Calculated properties

According to HSE06, Ca on Hf's site next to La on Hf's site in monoclinic HfO2 (P21/c) has a pairing energy (isolated defects minus complex) for Fermi energy at mid-gap of -0.30 eV and a pairing energy (isolated defects minus complex) for Fermi energy at the conduction band edge of -0.30 eV. At the r2SCAN+D3 level, Sr2C (P42/mnm) shows a ΔHf of 0.5 eV per atom. According to r2SCAN, wurtzite GeSi (P6_3mc, No. 186) has a F_vib including zero-point energy at 50 K of 49 meV/atom, a F_vib including zero-point energy at 100 K of 47 meV/atom, a F_vib including zero-point energy at 200 K of 34 meV/atom, a F_vib including zero-point energy at 298 K of 13 meV/atom, a F_vib including zero-point energy at 600 K of -92 meV/atom and a F_vib including zero-point energy at 1000 K of -288 meV/atom. According to r2SCAN-L, Cd2MnPN4 (Fmm2, No. 42) has a computed Eg of 0.2 eV. At the PBEsol level, LiAl2NbO6 (R3, No. 146) (remark: doubtful) shows an effective mass of electrons of 2.41 m_e. At the r2SCAN level, LaTiSbO6 (P312, No. 149) (remark: signs depend on the cell's orientation) shows a piezoelectric constant e14 of -0.28 C/m2 and a piezoelectric constant e22 of -0.15 C/m2. At the r2SCAN level, a (001)-oriented surface of EuSi2 (I4_1/amd, No. 141) (terminated by half a plane of Eu over Si) shows an on-site magnetic moment μ of the outermost Eu atoms of 6.85 μB. At the HSE06 level, CaPaNb2O8 (I-4) shows a computed Eg of 2.0 eV. According to an estimate of Ce³⁺'s light (r2SCAN+U ΔSCF and a learned potential's force constants), Ca2(O2)F2 (C2/m, No. 12) has an estimated Stokes shift of the Ce³⁺ emission of 0.60 eV and an estimated PL linewidth of each Ce(III) doublet component at T = 300 K of 331 meV. According to r2SCAN, K2SrF4 (Pbam, No. 55) has a 3p orbital population per K atom (occupied states) of 6.0, an occupied K 3p band center relative to the valence band maximum of -9.57 eV, a 2p orbital population per F atom (occupied states) of 5.8 and an occupied F 2p band center relative to the valence band maximum of -0.61 eV. At the DD-RSH-CAM level, Ag_i in Ag4P2S7 (C2/c, No. 15) shows a transition level ε(1+/1-) measured from the VBM of 2.19 eV and a transition level ε(1+/1-) measured down from the CBM of 1.21 eV. According to r2SCAN, Ti3GeN2 (P63/mmc) has a unit cell dimension a of 3.004 Å, a lattice parameter c of 17.88 Å, a crystal density of 5.807 g/cm³, an average distance from each atom to its closest neighbor of 2.201 Å, a minimum first-shell distance around Ge of 2.697 Å and a distance from Ge to its farthest first-shell neighbor of 3.004 Å. At the HSE06 + SOC level, an InAs0.625P0.375/CdS0.6875Se0.3125 heterostructure, (110) orientation, at the in-plane lattice constant of CdS0.6875Se0.3125 (remark: this method failed a lab check: barrier for electrons) shows a conduction band offset Ec(second layer) − Ec(first layer) of 0.032 eV. According to r2SCAN+rVV10, HfTeS (P3m1, No. 156) has an absorptive part of the interband relative permittivity at 3 eV of 4.6 and an absorptive part of the interband relative permittivity at 5 eV of 8.1. According to r2SCAN with HSE06 band edges, K on Ba's site in Ba2MgSi2O7 (P-421m) (remark: further charges may be stable) has a transition level ε(0/1-) measured from the VBM of 1.56 eV and a transition level ε(0/1-) measured down from the CBM of 4.71 eV. At the r2SCAN0 level, V_O[0] (site 1 of 2) in K2Zn3O4 (C2/c, No. 15) (supercell size: 36 atoms) shows a computed widest DOS gap near the Fermi level EF of 3.607 eV and a computed HOMO-LUMO energy gap ΔEHL of 3.607 eV. At the r2SCAN level, CoGaIO6 (P-31c, No. 163) shows a density-of-states mass of conduction electrons of 0.42 m_e, an effective density of states for electrons at T = 300 K of 6.7e+18 cm^-3, a spacing of the two lowest conduction bands in the spin channel of the CBM of 0.63 eV, a hole effective mass mh* of 14 m_e, a density of states effective mass of holes of 33 m_e and an effective density of states in the valence band at 300 K of 4.7e+21 cm^-3. According to r2SCAN, Ba2Zn3Si (Fmmm, No. 69) has a 5p orbital population per Ba atom (occupied states) of 6.0, an occupied Ba 5p band center relative to the Fermi level of -13.86 eV, a 3d orbital population per Zn atom (occupied states) of 10, an occupied Zn 3d band center relative to the Fermi level of -7.42 eV, a 3p orbital population per Si atom (occupied states) of 4.3 and an occupied Si 3p band center relative to the Fermi level of -1.91 eV. According to r2SCAN, Ni5RhPt4 (P4/mmm, No. 123) (remark: metallic, and in good metals electrons carry most of the heat) has a ratio of bulk to shear moduli (K/G) of 2.27, a vl of 4.97 km/s, a shear-wave speed cs of 2.62 km/s, an average speed of sound of 2.93 km/s, a T_Debye of 371 K and a minimum lattice thermal conductivity κ_min of 1.0 W/(m·K). At the r2SCAN level, CaBe2Ge2-type TbIr2Si2 shows a real relative permittivity (n² − k²) at 633 nm of -1.2 and an Im(ε) at 633 nm of 17. At the PET-OMAD-S (machine-learned potential) level, Nb2V3Al (R-3m, No. 166) ((11-20)-plane biaxial strain: +2.4%) shows a strain energy per atom of 10.68 meV/atom and an average in-plane stress (σxx + σyy)/2 (tensile > 0) of 4.761 GPa. At the derived from HSE06, and from the study of self-trapping (r2SCAN, with the carrier's self-interaction removed), with any spin-orbit correction level, PbZrO4 (P2/c) shows a computed Eg (incl. any SOC shift) − small electron polaron level depth of 2.13 eV. At the HISS level, NiAs-type ScTe (P63/mmc) (-1% biaxial strain in the (11-20) plane) shows a computed Eg of 0.0 eV. At the r2SCAN shifted to the HSE06 gap + SOC level, Y3BiS6 (R-3, No. 148) shows a computed onset–gap separation (E_onset − E_gap) of 0.22 eV, an optical absorption edge at 10 μm⁻¹ (direct transitions only) of 2.63 eV, an absorption coefficient at 589 nm from direct transitions of 0.00 per μm and an ideal solar cell efficiency η (thickness L = 0.5 μm, direct absorption) of 12.0 %. According to r2SCAN+rVV10, C6H20N2O9Pt (P-1, No. 2) has an energy above hull (E_hull) of 150 meV/atom, a cohesive energy of 4.19 eV per atom, a crystal density of 2.46 g/cm³ and an E_form (SOC) of -0.656 eV per atom. According to r2SCAN, Sc3Hf (P2_1/m, No. 11) has a crystal density of 5.405 g/cm³, an average distance from each atom to its closest neighbor of 3.123 Å, a unit cell dimension a of 7.653 Å, a unit-cell edge length b of 3.269 Å, a lattice parameter c of 7.739 Å and a conventional-cell β of 96.03 deg. At the r2SCANh level, Mg16Ge7Si8CN32 (Cm) shows a ΔHf of -0.9 eV per atom. At the r2SCAN+rVV10 with HSE06 band edges level, Pm-3m KMgF3(100) on Pnma CaZrO3(010) shows a valence band offset Ev(film) − Ev(substrate) of -3.36 eV and a conduction band offset Ec(film) − Ec(substrate) of 0.806 eV. According to r2SCAN, FeCo2Pt (I4/mmm, No. 139) has a Fe-site Vzz of -1.69 ×10²¹ V/m², a ηQ(Fe) of 0.00 and a ηQ(Co) of 0.00. According to r2SCAN+rVV10, C10H10BaO8S2 (C2/c, No. 15) has an energy above hull (E_hull) of 160 meV/atom, a cohesive energy of 5.01 eV per atom and a crystal density of 2.38 g/cm³. According to r2SCAN, SiB2S3 (R-3, No. 148) has a rigidity modulus of 16 GPa and an elastic modulus of 40 GPa. According to r2SCAN, CaCr2O7 (P2_1, No. 4) has an average vibrational frequency of the calcium atoms of 207 cm^-1, an average vibrational frequency of the chromium atoms of 434 cm^-1 and an average vibrational frequency of the oxygen atoms of 431 cm^-1.